| formula | symmetry | theory | result |
|---|---|---|---|
| C28H34N4O2 | P-1 | r²SCAN+rVV10 | second-order elastic constant C44 12.9 GPa; second-order elastic constant C55 6.7 GPa; second-order elastic constant C66 5.8 GPa; second-order elastic constant C14 1.3 GPa; second-order elastic constant C15 2.1 GPa; second-order elastic constant C16 -1.2 GPa |
| Ir3S4 | C2/m, #12 | DFT (r2SCAN) | second-order elastic constant C11 345 GPa; second-order elastic constant C12 91.4 GPa; second-order elastic constant C13 113 GPa; second-order elastic constant C22 328 GPa; second-order elastic constant C23 127 GPa; second-order elastic constant C33 332 GPa |
| monoclinic Na2B12H12 | - | DFT (r2SCAN) | second-order elastic constant C46 -0.5 GPa |
| SrLaGa3O7 | Cmm2, #35 | DFT (r2SCAN) | second-order elastic constant C11 208 GPa; second-order elastic constant C12 70.6 GPa; second-order elastic constant C13 73.7 GPa; second-order elastic constant C22 178 GPa; second-order elastic constant C23 62.3 GPa; second-order elastic constant C33 176 GPa |